1. Cd3HgS2Te2 (P3m1), (11-20) face, 10.9 Å thin film: AM05 (remark: doubtful: it includes the strain energy of another functional's geometry) γ_surf 0.1 J/m^2